Crystal & Space group & Method & Net moment [μB/formula unit] \\
\hline
K2Na4BaSr2O6 & P-3m1, No. 164 & r²SCAN+rVV10 & 0.00 \\